Re2P [Pnma, orthorhombic] by HSEsol => elastic constant C33 584 GPa, elastic constant C44 254 GPa, elastic constant C66 213 GPa